First-principles data

Task: estimate the Stillinger-Weber (force field) result for hawleyite (CdS) (under biaxial strain of -2.25% in the (111) plane, other dimensions fixed).
Answer: strain energy 12.47 meV atom⁻¹ and mean in-plane normal stress in the tension-positive convention -3.727 GPa

Task: estimate the LDA result for a sheet of 4H-CdI2 [P63mc] (2 layers).
Answer: cleavage energy Ecl 0.13 J/m2

Task: estimate the r²SCAN result for Mg2Mn2Fe6As5 [P4].
Answer: magnetization M 0.58 μB/atom

Task: estimate the r²SCAN result for Rb3TlH6 [P21/c].
Answer: magnetization M 0.00 μB/atom

Task: estimate the r2SCAN+rVV10 result for Pb2MgWO6 [Fm-3m].
Answer: formation energy -2.14 eV atom⁻¹

Q: What does an optimally tuned hybrid (PBE-based, with a spin-orbit correction) give for Ba2HfO4 [I4/mmm]?
A: The calculated Eg^dir − Eg (optimally tuned hybrid) is 0.14 eV.

Q: What does r2SCAN with spin-orbit coupling give for triclinic ZnLiI7 [P1, #1]?
A: The r²SCAN band gap including spin–orbit coupling is 1.37 eV.

Q: What does r2SCAN+U give for monoclinic Ni2O3H [C2/m, #12]?
A: The atomic volume is 8.9 Å³ per atom.